B31 MnP, under uniaxial strain of +3% in the [010] direction
functional: DFT-PBE
longest P–neighbour distance in the first coordination sphere: 2.665 Å
average strain perpendicular to the loading direction: -0.638 %